| formula | symmetry | system | method | remark | result | lab value |
|---|---|---|---|---|---|---|
| CaTi2O4-type Al2MgO4 | - | aluminum self-interstitial | r²SCAN with HSE06 band edges | further charges may be stable | transition level ε(+3/+1) measured from the VBM 5.00 eV; transition level ε(+3/+1) measured down from the CBM 2.12 eV | - |
| monoclinic ZrO2 | P2_1/c | yttrium replacing zirconium complexed with silicon replacing zirconium | DFT (r2SCAN) | some electrons of Si_Zr–Y_Zr(-3) may be the host's own | transition level ε(-1/-3) measured from the VBM 4.33 eV | - |
| two-layer pseudowollastonite (CaSiO3) | C2/c | silicon self-interstitial | hybrid DFT (HSE06) | further charges may be stable | transition level ε(+4/+2) measured from the VBM 3.07 eV; transition level ε(+4/+2) measured down from the CBM 3.47 eV; transition level ε(+2/0) measured from the VBM 4.72 eV; transition level ε(+2/0) measured down from the CBM 1.82 eV | - |
| Pd3Nb2Se8 | Pbam | niobium self-interstitial | r²SCAN with HSE06 band edges | - | transition level ε(+1/0) measured from the VBM 0.96 eV; transition level ε(+1/0) measured down from the CBM 0.04 eV | - |
| AlInZnO4 | Cmcm | tin replacing indium | r²SCAN with HSE06 band edges | - | transition level ε(+1/0) measured from the VBM 3.30 eV; transition level ε(+1/0) measured down from the CBM 0.03 eV | - |
| BaSb2O6 | P-31m | silicon replacing antimony | r²SCAN with HSE06 band edges | further charges may be stable | transition level ε(0/-1) measured from the VBM 2.27 eV; transition level ε(0/-1) measured down from the CBM 2.56 eV | - |
| AuKS5 | Ibam | nitrogen replacing sulfur, site 8j at 0.07 0.16 0 | hybrid DFT (HSE06) | - | transition level ε(+1/0) measured from the VBM 0.93 eV; transition level ε(+1/0) measured down from the CBM 1.68 eV; transition level ε(0/-1) measured from the VBM 1.62 eV; transition level ε(0/-1) measured down from the CBM 1.00 eV | - |
| ZrCuSiAs-type ZnLaAsO | - | zinc vacancy defect | r²SCAN with HSE06 band edges | - | transition level ε(0/-1) measured from the VBM 0.01 eV; transition level ε(0/-1) measured down from the CBM 1.29 eV; transition level ε(-1/-2) measured from the VBM 0.06 eV; transition level ε(-1/-2) measured down from the CBM 1.25 eV | - |
| cubic SrTiO3 | Pm-3m | Fe on Sr's site | DD-RSH-CAM | further charges may be stable; The perfect crystal gains by a distortion that a defect or a carrier set off in another calculation, so it is probably unstable at 0 K, and these numbers are for the undistorted form | transition level ε(+2/+1) measured from the VBM 0.71 eV; transition level ε(+2/+1) measured down from the CBM 3.55 eV; transition level ε(+1/0) measured from the VBM 2.64 eV; transition level ε(+1/0) measured down from the CBM 1.62 eV; transition level ε(0/-1) measured from the VBM 3.67 eV; transition level ε(0/-1) measured down from the CBM 0.59 eV | SrTiO3 (phase not stated): defect level above the valence band 0.6 eV (for Fe, 973 K, acceptor, approximate) |
| ordered ZnSe0.25S0.75 | R3m | sulfur on the zinc site, site 3a at 0 0 0.5 | r²SCAN with HSE06 band edges | further charges may be stable | transition level ε(+1/0) measured from the VBM 0.32 eV; transition level ε(+1/0) measured down from the CBM 2.40 eV; transition level ε(0/-1) measured from the VBM 1.46 eV; transition level ε(0/-1) measured down from the CBM 1.26 eV; transition level ε(-1/-2) measured from the VBM 1.67 eV; transition level ε(-1/-2) measured down from the CBM 1.05 eV | - |
| Sr2YSbO6 | P21/c | Sr on Y's site | hybrid DFT (HSE06) | - | transition level ε(+1/0) measured from the VBM 0.71 eV; transition level ε(+1/0) measured down from the CBM 5.07 eV; transition level ε(0/-1) measured from the VBM 0.71 eV; transition level ε(0/-1) measured down from the CBM 5.06 eV | - |
| AlZnAsSe | R3m | selenium vacancy defect | r²SCAN with HSE06 band edges | further charges may be stable | transition level ε(+2/0) measured from the VBM 0.99 eV; transition level ε(+2/0) measured down from the CBM 1.43 eV; transition level ε(0/-2) measured from the VBM 1.92 eV; transition level ε(0/-2) measured down from the CBM 0.50 eV | - |
| ordered Mg0.2Cd0.8S | R3m | aluminum replacing magnesium | r²SCAN+rVV10 with HSE06 band edges | - | transition level ε(+1/0) measured from the VBM 2.35 eV; transition level ε(+1/0) measured down from the CBM 0.04 eV | - |
| Cu2SrGeS4 | P3_221 | fluorine replacing sulfur, site 6c at 0.04 0.53 0.95 | r²SCAN with HSE06 band edges | - | transition level ε(+1/-1) measured from the VBM 1.06 eV; transition level ε(+1/-1) measured down from the CBM 1.32 eV | - |
| La2O3 glass | - | platinum interstitial, mean over sites | hybrid DFT (HSE06) | this method failed its lab check; a learned potential made the glass | transition level ε(+2/0) measured from the VBM 2.17 eV; transition level ε(+2/0) measured down from the CBM 2.59 eV | - |
| MgLi2Si | P-43m | lithium vacancy defect, site 1a at 0 0 0 | hybrid DFT (HSE06) | - | transition level ε(0/-1) measured from the VBM 0.00 eV; transition level ε(0/-1) measured down from the CBM 0.49 eV | - |
| β-Ga2O3 | C2/m | oxygen vacancy defect complexed with sulfur replacing oxygen | hybrid DFT (HSE06) | - | transition level ε(+4/+2) measured from the VBM 1.11 eV; transition level ε(+4/+2) measured down from the CBM 3.07 eV; transition level ε(+2/0) measured from the VBM 2.99 eV; transition level ε(+2/0) measured down from the CBM 1.19 eV | - |
| Cd2ZnTe3 | Cc | Co on Zn's site | hybrid DFT (HSE06) | - | transition level ε(0/-1) measured from the VBM 1.63 eV; transition level ε(0/-1) measured down from the CBM 0.13 eV | - |
| AlZnON | Pmc2_1 | nitrogen on the oxygen site | r²SCAN with HSE06 band edges | - | transition level ε(0/-1) measured from the VBM 1.20 eV; transition level ε(0/-1) measured down from the CBM 2.24 eV | - |
| Mo2InBi3O12 | C2/c | indium on the bismuth site, site 4e at 0 0.16 0.25 | hybrid DFT (HSE06) | - | transition level ε(+4/+3) measured from the VBM 0.39 eV; transition level ε(+4/+3) measured down from the CBM 3.57 eV; transition level ε(0/-1) measured from the VBM 3.09 eV; transition level ε(0/-1) measured down from the CBM 0.87 eV; transition level ε(-1/-2) measured from the VBM 3.36 eV; transition level ε(-1/-2) measured down from the CBM 0.59 eV | - |
| PKU-5 (Al4B6O15) | - | B vacancy, site 9b at 0.18 0.04 0.31 | hybrid DFT (HSE06) | - | transition level ε(+2/+1) measured from the VBM 0.38 eV; transition level ε(+2/+1) measured down from the CBM 7.38 eV; transition level ε(+1/0) measured from the VBM 2.13 eV; transition level ε(+1/0) measured down from the CBM 5.63 eV; transition level ε(0/-1) measured from the VBM 2.54 eV; transition level ε(0/-1) measured down from the CBM 5.23 eV | - |
| LaZnPO | P4/nmm | interstitial H | r²SCAN with HSE06 band edges | - | transition level ε(+1/-1) measured from the VBM 1.29 eV; transition level ε(+1/-1) measured down from the CBM 0.14 eV | - |
| CdCu2GeTeS3 | Cm | lithium replacing cadmium | hybrid DFT (HSE06) | - | transition level ε(0/-1) measured from the VBM 0.05 eV; transition level ε(0/-1) measured down from the CBM 1.15 eV | - |
| ordered Cd0.5Zn0.5Te | R3m | fluorine replacing tellurium, site 3a at 0 0 0.13 | hybrid DFT (HSE06) | - | transition level ε(+1/-1) measured from the VBM 1.27 eV; transition level ε(+1/-1) measured down from the CBM 0.42 eV | - |
| PtS | P4_2/m | nitrogen replacing sulfur | r²SCAN with HSE06 band edges | - | transition level ε(0/-1) measured from the VBM 0.06 eV; transition level ε(0/-1) measured down from the CBM 1.20 eV | - |
| 2H-AlN | - | silicon replacing aluminum complexed with germanium replacing aluminum | PBE0 | - | transition level ε(+2/0) measured from the VBM 4.46 eV; transition level ε(0/-2) measured from the VBM 5.75 eV | - |
| bixbyite In2O3 | - | oxygen self-interstitial complexed with hafnium replacing indium | DFT (r2SCAN) | - | transition level ε(+2/+1) measured from the VBM -0.32 eV; transition level ε(+1/-1) measured from the VBM 1.25 eV | - |
| Sn2TiO4 | P4_2/mbc | chlorine replacing oxygen, site 8h at 0.1 0.62 0 | r²SCAN with HSE06 band edges | - | transition level ε(+1/0) measured from the VBM 1.41 eV; transition level ε(+1/0) measured down from the CBM 0.55 eV | - |
| Pt3Mg2O8 | C2/m | platinum vacancy defect, site 2a at 0 0 0 | hybrid DFT (HSE06) | further charges may be stable | transition level ε(0/-1) measured from the VBM 0.69 eV; transition level ε(0/-1) measured down from the CBM 2.35 eV; transition level ε(-1/-2) measured from the VBM 0.85 eV; transition level ε(-1/-2) measured down from the CBM 2.19 eV; transition level ε(-2/-3) measured from the VBM 2.32 eV; transition level ε(-2/-3) measured down from the CBM 0.72 eV | - |
| zinc-blende MgSe | F-43m | N on Se's site | hybrid DFT (HSE06) | further charges may be stable | transition level ε(+3/+2) measured from the VBM 0.01 eV; transition level ε(+3/+2) measured down from the CBM 3.66 eV; transition level ε(+2/+1) measured from the VBM 0.11 eV; transition level ε(+2/+1) measured down from the CBM 3.56 eV; transition level ε(+1/0) measured from the VBM 0.51 eV; transition level ε(+1/0) measured down from the CBM 3.16 eV | - |
| zinc-blende BeTe | - | beryllium self-interstitial | DD-RSH-CAM | - | transition level ε(+2/+1) measured from the VBM 1.38 eV; transition level ε(+2/+1) measured down from the CBM 1.56 eV; transition level ε(+1/0) measured from the VBM 1.92 eV; transition level ε(+1/0) measured down from the CBM 1.02 eV; transition level ε(0/-2) measured from the VBM 2.11 eV; transition level ε(0/-2) measured down from the CBM 0.83 eV | - |
| CdMg2Te3 | Cc | aluminum replacing magnesium, site 4a at 0 0.08 0 | hybrid DFT (HSE06) | further charges may be stable | transition level ε(+1/-1) measured from the VBM 2.59 eV; transition level ε(+1/-1) measured down from the CBM 0.12 eV | - |